r²SCAN run on hexagonal ErPdPb [P-62m, no. 189] finished: mean atomic volume = 22 A^3/atom